DFT results

[r2SCAN] Ti10BBi6 (P-31m, trigonal): magnetisation = 0.069 T, spin polarisation at Fermi level = -26 %
[r²SCAN+rVV10] GdSI (Pmmn, orthorhombic), evaluated at temperature T = 300 K: frequency below which heat is carried in 100 nm grains (50%) = 61 cm-1, frequency below which heat is carried in 100 nm grains (90%) = 234 cm-1
[r2SCAN] ZnAl2Te4 (P-42m): bulk modulus = 39 GPa
[DD-r²SCANH with spin-orbit coupling] Y2WO6 (P2/c): calculated band gap = 5.61 eV
[r2SCAN] PtNiCoAl3 (P4mm, tetragonal): density of states within about 0.2 eV of the Fermi level = 0.439 states/eV per atom
[r2SCAN] V2RhPt5 (Amm2): elastic constant (C44) = 108 GPa, elastic constant (C55) = 63.5 GPa, elastic constant (C66) = 66.4 GPa
[r2SCAN] TiFe4Ga3 (Pmmm): resistivity times mean free path along worst axis = 19.2 ×10⁻¹⁶ Ω m², spin polarisation of current = 56 %
[r2SCAN] BaPt2Ga4 (Immm): unscreened plasma energy of free electrons = 5.14 eV, least unscreened plasma energy over polarisations = 4.03 eV, lowest plasmon = 12.60 eV, plasmonic quality −ε1/ε2 at 633 nm = 0.54, sunlight absorbed by an opaque piece = 38 %, daylight through a 10 nm film = 35 %
[r²SCAN with HSE06 band edges] Au3Cu in contact with SiGe(110) (remark: this method failed its lab check): electron barrier = 0.78 eV, hole barrier = 0.26 eV
[r²SCAN+rVV10] C4H12F6N2Si (C2/c, monoclinic): electrons per atom (filled shells, C 2p) = 3.0, band centre from the valence band top (filled shells, C 2p) = -3.32 eV, electrons per atom (filled shells, F 2p) = 5.7, band centre from the valence band top (filled shells, F 2p) = -1.76 eV
[HSE06] Ti2IrAl3 (R-3m, rhombohedral): bulk modulus = 163 GPa
[r²SCAN+rVV10 with dielectric-dependent hybrid r²SCAN band edges] cubic ZnSe(110)/tetragonal Si3Ge(112) [diamond structure (110)] heterointerface (remark: not checked against measurements): valence offset (film less substrate) = -1.49 eV, conduction offset (film less substrate) = 0.45 eV
[r2SCAN] NASICON-type NaTi2(AsO4)3: field gradient Vzz (Na) = -1.10 ×10²¹ V/m², field gradient's asymmetry (Na) = 0.00, quadrupole coupling size (Na) = 2.76 MHz, highest NQR line (Na) = 1.38 MHz, field gradient Vzz (Ti) = 0.06 ×10²¹ V/m², field gradient's asymmetry (Ti) = 0.00
[r²SCAN+rVV10] cubic GaN(110) on rhombohedral Ba3As2O8(01-12): work of separation = 1.13 J/m², shortest distance across = 1.95 Å, interface dipole = 2.06 eV
[PET-OMat-S (machine-learned potential)] PtNi2Si3 (P4/mmm): lowest optical phonon at the zone centre (negative if imaginary) = -44.73 cm⁻¹
[DD-RSH-CAM] BaLu2O4 (Pnma, orthorhombic), Vac_O, Wyck. 4c, x/a = 0.07, y/b = 0.25, z/c = 0.57 (remark: further charges may be stable): transition level above valence band (+2/+1) = 3.81 eV, transition level below conduction band (+2/+1) = 2.25 eV, transition level above valence band (+1/0) = 4.94 eV, transition level below conduction band (+1/0) = 1.11 eV